Calculated properties

Task: estimate the PBEsol+D3(BJ) result for Cs₂ZnSi (Cmcm, orthorhombic) (-3% biaxial strain in the (001) plane).
Answer: directional harmonic mean hole mass ⟨1/m_h*⟩⁻¹ 0.459 m0

Task: estimate the HSE06 + spin-orbit coupling result for holes in BaInGeF (P4/nmm, tetragonal).
Answer: thermoelectric power (TEP) at 600 K with doping of 1e+18 per cubic centimetre 5 μV/K, thermoelectric power (TEP) at 600 K with doping of 1e+19 per cubic centimetre 6 μV/K and thermoelectric power (TEP) at 600 K with doping of 1e+21 per cubic centimetre 28 μV/K